DFT results

- BaBiSe3 (space group P212121): r2SCAN meta-GGA magnetic moment 0.00 μB/formula unit
- K2PdO3 (space group C2/m): DFT (PBE) magnetic moment 0.00 μB/formula unit
- hexagonal Mn3Sn (space group P63/mmc): DFT (PBEsol) (remark: other calculations of this phase find no net moment) magnetic moment 4.98 μB/formula unit
- monoclinic Ra3La4O9 (space group Cc): r2SCAN meta-GGA magnetic moment 0.00 μB/formula unit
- tetragonal Nb16Co16GaGe15 (space group P-42m): DFT (PBEsol) magnetic moment 0.00 μB/formula unit
- Y5Ge3 (space group P63/mcm): r2SCAN meta-GGA magnetic moment 0.00 μB/formula unit
- monoclinic Sc2B3N5 (space group P21): r2SCAN meta-GGA magnetic moment 0.00 μB/formula unit
- Mg2Pt3In (space group Cmmm): r2SCAN meta-GGA magnetic moment 0.00 μB/formula unit
- orthorhombic Rb3PdVO4 (space group Cmcm): r2SCAN meta-GGA magnetic moment 0.00 μB/formula unit
- trigonal Na2LiMnH6 (space group P-3m1): MS-B86bl (remark: another spin order may be lower) magnetic moment 2.0 μB/formula unit
- trigonal MgZr2I6 (space group P-3m1): r²SCAN+rVV10 magnetic moment 0.00 μB/formula unit
- cubic Ni4TiGeO8 (space group F-43m): r2SCAN meta-GGA magnetic moment 0.00 μB/formula unit